DFT results

rhombohedral ordered Sn$_{0.8}$Ge$_{0.2}$S$_{0.6}$Te$_{0.4}$ (No. 160) by PET-OMat-S (machine-learned potential) => average volume per atom 27.2 Å3/atom
cubic BaCd$_{3}$F$_{8}$ (No. 221) by PET-OMAD-S (machine-learned potential) => Debye temperature from elastic wave velocities 251.8 K
orthorhombic RbSnCl$_{3}$ (rubidium trichlorostannate) (No. 62) by r2SCAN+rVV10 => self-trapping energy for holes 1.17 eV, position of the hole polaron level relative to the valence band edge 2.64 eV
trigonal ordered Mg$_{0.5}$Cd$_{0.5}$Te (No. 156), (11$\bar{2}$0) facet, 6.9 Å thick layer by r²SCAN => surface energy 0.32 J/m^2
Rb2PdH6 (Fm-3m) by r²SCAN => net spin moment 0.00 Bohr magnetons per atom
orthorhombic AuRb$_{3}$Sn$_{4}$ (No. 59) by HSE06 => calculated smallest direct gap 1.14 eV
CuZn2AlS4 (I-4) by r²SCAN => calculated band-gap energy 2.18 eV
NbRuB (Pmma) by r²SCAN => density 9.33 g/cm^3, E$_{hull}$ (compound itself excluded from the hull) 9 meV per atom, energy of cohesion 6.93 eV atom⁻¹, Fermi-level density of states 0.52 per eV per atom
LaSn2 (Cmmm) by PBE => average volume per atom 29.4 Å3/atom
trigonal AgTa$_{2}$ (No. 164) by PBEsol => Debye temperature from elastic wave velocities 238.2 K
tetragonal Cl$_{4}$NReTl$_{2}$ (No. 99) by rev-vdW-DF2 => net spin moment 0.00 Bohr magnetons per atom
triclinic KLiO$_{7}$S$_{2}$ (No. 1) by r²SCAN => net spin moment 0.00 Bohr magnetons per atom
cubic Ca$_{4}$OSe$_{3}$ (No. 221) by LDA => formation energy from the elements -2.15 eV atom⁻¹
rhombohedral LiN$_{3}$ (lithium azide) (No. 166) by r2SCAN+D3(BJ) (remark: doubtful: it includes the strain energy of another functional's geometry) => formation energy from the elements -0.19 eV atom⁻¹ [lab value: LiN3 (C2/m): formation enthalpy 10.8 kJ/mol, or 0.028 eV/atom (298 K)]
monoclinic Co$_{2}$CsNbSe$_{6}$ (No. 5), temperature: 300 by Boltzmann equation in PBEsol => isotropic average of κ$_{ph}$ at T = 300 K from the Peierls-Boltzmann equation at the PBEsol level 1.16 W/(m K), smallest eigenvalue of κ$_{lat}$ (PBEsol, phonon BTE, T = 300 K) 0.36 W/(m K), PBEsol-BTE phonon thermal conductivity anisotropy factor (maximum/minimum) at T = 300 K 4.74, mean frequency-normalised phonon broadening at 300 K from Boltzmann transport with the PBEsol functional 2.4 %, relative contribution of phonon coherences to the lattice thermal conductivity at 300 K (BTE, PBEsol) 8 %
MnBr3 (R-3c) by r2SCAN+U => max. atomic moment 4.20 μB, magnetization 0.43 T, absolute DOS spin polarization at E$_{F}$ 100 %, energy gain of the FM state over the most stable alternative spin configuration 36 meV per magnetic atom